With r2SCAN meta-GGA, we obtain for the (100) surface of PtMn [P4/mmm] (top layer Pt, then Mn) a work function of 4.70 eV.